Computed values

According to PBEsol, AgCuHgSnS4 [I-4] (remark: doubtful) has a lattice thermal conductivity in the c direction at 300 K of 1.178 W/m-K. At the PBEsol level, BeCd2STe2 [P6_3mc, no. 186] (remark: doubtful: two programs disagree under PBEsol) shows a lattice thermal conductivity in the c direction at 300 K of 1.438 W/m-K.